Computed values

Q: What does r2SCAN+U give for Li4MnVW2O12 in P1?
A: The Mn-projected spin moment magnitude from a calculation with spin-orbit coupling is 3.31 μ_B.

Q: What does DFT (r2SCAN) give for LiBiCuO3 in P-1, #2?
A: The Cu-projected spin moment magnitude from a calculation with spin-orbit coupling is 0.55 μ_B.

Task: estimate the r2SCAN+U result for Cs4KPu3Cl12 in Im-3m, #229.
Answer: Pu-projected spin moment magnitude from a calculation with spin-orbit coupling 5.03 μ_B and total spin moment (SOC included) 16.59 μB per formula unit

Task: estimate the r2SCAN+rVV10 result for UIrS4 in P2/m, #10.
Answer: U-projected spin moment magnitude from a calculation with spin-orbit coupling 1.07 μ_B

Task: estimate the DFT (r2SCAN) result for Fr2TlEuF6 in Fm-3m, #225.
Answer: Eu-projected spin moment magnitude from a calculation with spin-orbit coupling 5.86 μ_B

Task: estimate the r2SCAN+rVV10 result for HgAuBr4 in C2/c, #15.
Answer: Au-projected spin moment magnitude from a calculation with spin-orbit coupling 0.37 μ_B

Q: What does DFT (r2SCAN) give for EuGa2Sb2O7 in R32, #155?
A: The Eu-projected spin moment magnitude from a calculation with spin-orbit coupling is 6.67 μ_B and the total spin moment (SOC included) is 6.89 μB per formula unit.

Task: estimate the r2SCAN+U result for NaNiIrF6 in P-31c, #163.
Answer: Ni-projected spin moment magnitude from a calculation with spin-orbit coupling 1.75 μ_B and total spin moment (SOC included) 2.00 μB per formula unit

Task: estimate the DFT (r2SCAN) result for MnSn4 in I4/mmm, #139.
Answer: Mn-projected spin moment magnitude from a calculation with spin-orbit coupling 3.74 μ_B and total spin moment (SOC included) 3.45 μB per formula unit

Task: estimate the r2SCAN+rVV10 result for Cs2YNpS4 in P2/m, #10.
Answer: Np-projected spin moment magnitude from a calculation with spin-orbit coupling 3.47 μ_B

Task: estimate the DFT (r2SCAN) result for NiRh5Pt6 in Immm, #71.
Answer: Ni-projected spin moment magnitude from a calculation with spin-orbit coupling 1.03 μ_B, Pt-projected spin moment magnitude from a calculation with spin-orbit coupling 0.26 μ_B and total spin moment (SOC included) 4.89 μB per formula unit

Q: What does r2SCAN+rVV10 give for Na3YPu2Se6 in C2/m, #12?
A: The Pu-projected spin moment magnitude from a calculation with spin-orbit coupling is 4.63 μ_B and the total spin moment (SOC included) is 9.70 μB per formula unit.

Task: estimate the r2SCAN+U result for MnAmSbO6 in P-31c, #163.
Answer: Mn-projected spin moment magnitude from a calculation with spin-orbit coupling 2.77 μ_B, Am-projected spin moment magnitude from a calculation with spin-orbit coupling 5.21 μ_B and total spin moment (SOC included) 8.84 μB per formula unit

Task: estimate the r2SCAN+rVV10 result for KMnPuSe3 in Cmcm, #63.
Answer: Mn-projected spin moment magnitude from a calculation with spin-orbit coupling 4.11 μ_B and Pu-projected spin moment magnitude from a calculation with spin-orbit coupling 4.64 μ_B

Q: What does DFT (r2SCAN) give for Fe3Pt12Ga in P4/mmm, #123?
A: The Fe-projected spin moment magnitude from a calculation with spin-orbit coupling is 3.60 μ_B.

Q: What does DFT (r2SCAN) give for K3Sr2NpO6 in C2/m, #12?
A: The Np-projected spin moment magnitude from a calculation with spin-orbit coupling is 1.71 μ_B and the total spin moment (SOC included) is 1.88 μB per formula unit.